First-principles data

| formula | symmetry | functional | volume of the unit cell [Å³] | number of formula units Z | volume per atom [Å³] |
|---|---|---|---|---|---|
| Pb(OH)Br | Pnma | r2SCAN+rVV10 | 299.0 | 4 | 18.69 |